Simulation summary

crystal & space group & theory & result \\
\hline
PdAl2 & Fm-3m & DFT-r2SCAN & ΔE$_{hull}$ 39 meV atom⁻¹; cohesive energy (E$_{coh}$) 4.39 eV atom⁻¹; DOS at E$_F$ 0.37 per eV per atom; unrenormalised electronic heat capacity coefficient 2.58 mJ/(mol K²); density 5.18 g/cm^3 \\
triclinic Ba$_8$In$_3$ & P$\bar{1}$ & DFT-r2SCAN & ΔE$_{hull}$ 7 meV atom⁻¹; cohesive energy (E$_{coh}$) 2.51 eV atom⁻¹; DOS at E$_F$ 0.39 per eV per atom; unrenormalised electronic heat capacity coefficient 10.2 mJ/(mol K²); density 4.68 g/cm^3 \\
orthorhombic Ba$_2$Cu$_2$Ga & Immm & DFT-r2SCAN & ΔE$_{hull}$ 54 meV atom⁻¹; cohesive energy (E$_{coh}$) 3.11 eV atom⁻¹; DOS at E$_F$ 0.78 per eV per atom; unrenormalised electronic heat capacity coefficient 9.20 mJ/(mol K²); density 5.69 g/cm^3 \\
rhombohedral Ca$_2$YAg$_9$ & R$\bar{3}$m & DFT-r2SCAN & ΔE$_{hull}$ 57 meV atom⁻¹; cohesive energy (E$_{coh}$) 3.03 eV atom⁻¹; DOS at E$_F$ 0.49 per eV per atom; unrenormalised electronic heat capacity coefficient 13.8 mJ/(mol K²); density 7.51 g/cm^3 \\
hexagonal GdRh$_3$B$_2$ & P6/mmm & DFT-r2SCAN & ΔE$_{hull}$ 2 meV atom⁻¹; cohesive energy (E$_{coh}$) 6.20 eV atom⁻¹; DOS at E$_F$ 0.50 per eV per atom; unrenormalised electronic heat capacity coefficient 7.14 mJ/(mol K²); density 10.26 g/cm^3 \\
trigonal MnGeTeO$_6$ & P312 & r2SCAN+U & constant-volume heat capacity at 50 K 18.9 J/(mol K); constant-volume heat capacity at 100 K 57.6 J/(mol K); constant-volume heat capacity at 200 K 121.5 J/(mol K); constant-volume heat capacity at 298 K 161.1 J/(mol K); constant-volume heat capacity at 600 K 204.3 J/(mol K); constant-volume heat capacity at 1000 K 216.9 J/(mol K) \\
rhombohedral Ca$_2$SnS & R$\bar{3}$m & r2SCAN+rVV10 & ΔE$_{hull}$ 127 meV atom⁻¹; cohesive energy (E$_{coh}$) 4.24 eV atom⁻¹; DOS at E$_F$ 0.17 per eV per atom; unrenormalised electronic heat capacity coefficient 1.60 mJ/(mol K²); density 3.58 g/cm^3; formation energy E$_f$ calculated with spin–orbit coupling (SOC) -1.502 eV atom⁻¹ \\
trigonal Rb$_3$U$_2$PuO$_9$ & P$\bar{3}$m1 & DFT-r2SCAN & ΔE$_{hull}$ 46 meV atom⁻¹; cohesive energy (E$_{coh}$) 5.86 eV atom⁻¹; DOS at E$_F$ 0.74 per eV per atom; unrenormalised electronic heat capacity coefficient 26.4 mJ/(mol K²); density 7.63 g/cm^3; formation energy E$_f$ calculated with spin–orbit coupling (SOC) -3.097 eV atom⁻¹ \\